First-principles data

| Formula | Symmetry | Functional | Remark | Result |
|---|---|---|---|---|
| Mg5CdSe4S2 | Cm, monoclinic | DFT (LDA) | - | unit cell volume (24 atoms) 598.0 Å³ |
| gamma-Y2Si2O7 | P21/c, monoclinic | DFT-r2SCAN | - | unit cell volume 283.8 Å³; number of formula units Z 2; volume per atom 12.90 Å³ |
| Rh3Ni | Fmmm | DFT-PBEsol | doubtful: it relaxed to a cell whose proportions differ from the given one's by over 8% | volume of the conventional unit cell (Z = 4) 205.0 Å³; volume per atom 12.82 Å³ |
| Pd2CoNi3Sn8 | P1 | DFT-r2SCAN | - | unit cell volume 261.3 Å³; number of formula units Z 1 |
| Ag4Au4Al | Cm, monoclinic | PET-MAD-S 1.6 (machine-learned potential) | - | conventional cell volume 311.8 Å³; number of atoms in the cell 18; volume per atom 17.32 Å³ |
| Ga6SbBi5 | Pmm2 | MACE-MPA-0 (machine-learned potential) | - | unit cell volume (12 atoms) 384.7 Å³ |
| La5ZnPb3 | P63/mcm, hexagonal | DFT-r2SCAN | - | cell volume (18 atoms) 583.6 Å³ |
| MgZr2Mo | P4/mmm | PET-MAD-S 1.6 (machine-learned potential) | - | unit cell volume 84.34 Å³; number of atoms in the cell 4 |
| TaTi2WMo2 | P4/mmm, tetragonal | r2SCAN+SOC | - | unit cell volume 96.40 Å³; number of formula units Z 1 |
| MgZr3N | Pm-3m | LAK | - | volume of the unit cell (Z = 1) 95.16 Å³; volume per atom 19.03 Å³ |
| BeIn2SiN4 | I-42m, tetragonal | DFT-r2SCAN | - | conventional cell volume (16 atoms) 187.0 Å³ |
| BaAgP | P63/mmc, hexagonal | DFT-r2SCAN | - | conventional cell volume (6 atoms) 156.9 Å³ |